## AlC₂GeNb₄ (P6̄m2)
r2SCAN results
unit-cell volume (8 atoms): 115.7 Å³

## Cu₂MgPd₃ (P3̄m1)
PBEsol results
volume of the conventional unit cell: 83.62 Å³
number of formula units Z: 1

## Co₂Pd₁₂Rh (C2/m)
PBEsol results
remark: doubtful: it relaxed to a cell whose proportions differ from the given one's by over 8%
unit-cell volume (30 atoms): 421.8 Å³
volume per atom: 14.06 Å³

## CoI₄Rb₂ (P2₁/m)
r2SCAN results
unit-cell volume (Z = 2): 618.8 Å³